MnV5Cr2 (I4/mmm)
functional: GGA-PBEsol
elastic stiffness coefficient c44: 31.67 GPa